{"compound": "Fe5Ni2", "space_group": "I4/mmm", "method": "r²SCAN", "unit cell volume (Z = 2) [Å³]": 160.4}